Compound; Space group; System; Functional; Remark; Result; experiment
L21 Ru2TiSn; -; Ga(Sn) defect; HSE06; -; "acceptor ionization energy (0/-1) 0.00 eV; (0/-1) defect level below the bottom of the conduction band 0.67 eV"; -
MgCdGe2As4; I-4, tetragonal; V(As) defect, Δμ at the growth limit of lowest defect ΔHf; r2SCAN+rVV10 with HSE06 band edges; -; "defect formation energy of the +3 charge state for EF at the valence band edge 2.46 eV; defect formation energy of the +2 charge state for EF at the valence band edge 2.26 eV; defect formation energy of the +1 charge state for EF at the valence band edge 1.88 eV; defect formation energy of the 0 charge state for EF at the valence band edge 2.14 eV; defect formation energy of the -1 charge state for EF at the valence band edge 2.53 eV; defect formation energy of the -2 charge state for EF at the valence band edge 3.94 eV"; -
BaNb(BO3)2; R-3, rhombohedral; -; r2SCAN; -; "mean Bader atomic volume of barium 24.6 Å3; mean Bader atomic volume of niobium 10.3 Å3; mean Bader atomic volume of boron 1.7 Å3; mean Bader atomic volume of oxygen 14.9 Å3"; -
SrNi(SO4)2; R-3, rhombohedral; T = 600 K; r2SCAN+U; -; "lattice thermal conductivity (kL) 1.4 W m-1 K-1; lattice thermal conductivity κ_pure of isotopically pure material 1.4 W m-1 K-1; lattice thermal conductivity κL for 100 nm grains 1.3 W m-1 K-1; lattice heat diffusivity 0.47 mm²/s; CV 3.07 MJ/(m³ K); heat-capacity-weighted anharmonic phonon linewidth as a percentage of frequency 5.4"; -
HgIn4P4S; R3m, rhombohedral; -; r2SCAN+rVV10 shifted to the HSE06 gap; -; "index of refraction at 589 nm for light polarized perpendicular to the c-axis 3.25; refractive index nc at 589 nm 3.36"; -
Y2Zr4Ga3C3; C2/c, monoclinic; -; r2SCAN; -; atomic volume 18 Å³ per atom; -
InGa4P5; I-4m2; on the lattice of InGa4As5; HSEsol; -; calculated energy gap 1.4 eV; -
Bi2O2S (010) surface; Pnnm, orthorhombic; outermost layer a half-occupied layer of S, subsurface Bi; r2SCAN; -; surface energy 0.5 J/m^2; -
CoCrWO6; P42nm, tetragonal; T = 600 K; r2SCAN+U; -; "κL ∥ a (within one 100 nm grain) 6.7 W m-1 K-1; lattice thermal conductivity along the b axis within a single 100 nm grain 6.7 W m-1 K-1; intragrain lattice thermal conductivity along c for a grain size of 100 nm 6.3 W m-1 K-1"; -
Ti8Al4CN3 (0001) surface; P-3m1, trigonal; outermost layer Ti, subsurface C and, on the other side, outermost layer Al, subsurface Ti, N, Ti, Al, Ti, N, Ti, Al and Ti; r2SCAN; -; "surface energy averaged over both terminations 2.28 J/m^2; directionally averaged mean tensile surface stress f 2.5 N/m"; -
VRu2Ir (01-1) surface; P1, triclinic; outermost layer VRu, subsurface 2 Ru and, on the other side, outermost layer VIr, subsurface RuIr; r2SCAN; -; "surface energy averaged over both terminations 2.96 J/m^2; directionally averaged mean tensile surface stress f 2.6 N/m"; -
ThNH; F-43m, cubic; -; r2SCAN shifted to the HSE06 gap with spin–orbit coupling; -; "absorption threshold for vertical transitions at α = 10 μm⁻¹ 3.92 eV; coefficient of direct absorption for 589 nm light 0.00 per μm; η_max of an ideal 0.5 μm thick solar cell (direct transitions only) 0.2 %"; -
Mn4ZnInN2; P-6m2, hexagonal; -; r2SCAN; -; Fermi-level density of states 0.32 per eV per atom; -
Ba(BF4)2; C2/m, monoclinic; -; GW (G0W0 from r2SCAN); -; "calculated Eg^dir 13.60 eV; renormalisation factor Z at the valence-band maximum 0.84; QP renormalization factor Z_CBM 0.90; calculated band gap with SOC 13.59 eV; calculated minimum vertical band gap in the presence of SOC 13.60 eV"; -
Ag2MgSiTe4; I-42m, tetragonal; p-type transport; HSE06 with spin–orbit coupling; -; "S at carrier concentration 1e+18 cm⁻³ and T = 900 K 639 μV K⁻¹; S at carrier concentration 1e+19 cm⁻³ and T = 900 K 444 μV K⁻¹; S at carrier concentration 1e+20 cm⁻³ and T = 900 K 261 μV K⁻¹; S at carrier concentration 1e+21 cm⁻³ and T = 900 K 121 μV K⁻¹"; -
Y3Zn4In2; C2/m; -; r2SCAN; -; "Bader partial charge averaged over Y sites 1.58 e; Bader partial charge averaged over Zn sites -0.69 e; Bader partial charge averaged over In sites -1.00 e"; -
HfSi; -; film, in (001) orientation,, approx. thickness 8 Å, Pt instead of the outermost Hf; r2SCAN; -; density of states within about 0.2 eV of the Fermi energy 0.637 states/eV per atom; -
BaY2Ge3O10; P21/m; at 600 K; r2SCAN; -; "50% quantile of the κL-weighted phonon frequency distribution 49 cm-1; 90% quantile of the κL-weighted phonon frequency distribution 219 cm-1"; -
Mg12InSn3; P4/mmm, tetragonal; 119Sn Mössbauer spectrum; r2SCAN; -; average Mössbauer isomer shift (IS) referenced to CaSnO3 or SnO2 2.03 mm/s; -
rock-salt EuSe; Fm-3m, cubic; -; PBE; -; formation energy -2.0 eV atom⁻¹; formation enthalpy -392.4 kJ/mol (rock-salt, 298 K)
Sr2PdAg; P4/mmm; -; r2SCAN; -; formation energy -0.4 eV atom⁻¹; -
Ca3Cd4ZnO8; C2/m, monoclinic; -; HSE06; -; calculated energy gap 2.4 eV; -
La4Au3Ga; Pmm2, orthorhombic; -; r2SCAN; -; "spectral width of the hyperbolic regime 0.00 eV; average interband contribution to Im(ε) in the 800–2500 nm range 39"; -
Rb2PbNpS4; P2/m, monoclinic; -; r2SCAN+rVV10; -; "formation energy relative to the convex hull 0.0 meV/atom; cohesive energy 4.23 eV atom⁻¹; calculated density 5.36 g/cm³; formation enthalpy with spin-orbit coupling -1.448 eV atom⁻¹"; -
V4O9; Pbcn, orthorhombic; -; r2SCAN+U; -; formation energy -2.4 eV atom⁻¹; -
SeO3; Cmcm, orthorhombic; -; r2SCAN; doubtful; orientationally averaged effective hole mass (harmonic average) 4.593 mₑ; -
MgHf; P-3m1, trigonal; -; r2SCAN; -; "imaginary part of the interband dielectric function at 0.5 eV 85; imaginary part of the interband dielectric function at 0.75 eV 48; imaginary part of the interband dielectric function at 1 eV 36; imaginary part of the interband dielectric function at 1.25 eV 33; imaginary part of the interband dielectric function at 1.5 eV 38; imaginary part of the interband dielectric function at 2 eV 26"; -
MgPt6Al8; R-3, rhombohedral; -; r2SCAN; -; calculated energy gap 0.0 eV; -
FrKScAgCl6; F-43m, cubic; -; PET-MAD-S 1.6 (machine-learned potential); -; formation energy -2.1 eV atom⁻¹; -
Sc5Mg2Hf; I4/mmm; -; r2SCAN; -; "magnesium electric field gradient (Vzz) -0.44 ×10²¹ V/m²; η of the EFG at Mg 0.00; Mg quadrupolar coupling constant CQ (absolute value) 2.14 MHz; highest Mg NQR frequency 0.641 MHz; hafnium electric field gradient (Vzz) 4.59 ×10²¹ V/m²; η of the EFG at Hf 0.00"; -
MgPtAu2; I-4m2, tetragonal; -; r2SCAN; -; average interband contribution to Im(ε) in the 800–2500 nm range 18; -
L12 NbRh3; -; -; r2SCAN; -; "plasma frequency 5.8 eV; RMS Fermi speed 0.61 ×10⁶ m/s; N(EF) for both spins 0.50 per eV per atom; λep 0.26; λtr 0.25; energy below which phonons contribute 50% of the transport coupling constant λtr 21 meV"; -